perovskite CaMoO3; PBEsol+DMFT at 600 K; DMFT magnetic-ion character of the band-edge states (lesser of the two edge values, 0 if there is no gap or a broad band defines it) 0.00 %
AlN, Ca–Li complex (Ca_Al–Li_Al); DFT-HSE06 (remark: the host may rearrange around Ca_Al–Li_Al(+1)); pair binding energy (positive = bound) for Ca_Al^{0} + Li_Al^{+1} ⇌ (Ca_Al-Li_Al)^{+1} 1.29 eV
ScSeS [C2/m], at 600 K; DFT-r2SCAN; frequency below which phonons contribute 50% of κL in 100 nm grains 69 1/cm; frequency below which phonons contribute 90% of κL in 100 nm grains 189 1/cm
HfCoGa [P-62m, No. 189]; DFT-r2SCAN; elastic shear modulus 79.6 GPa; Young's modulus 204 GPa; Poisson coefficient 0.28; crystal density 11.3 g/cc; bulk modulus (K) 155 GPa; elastic anisotropy (universal index) 0.62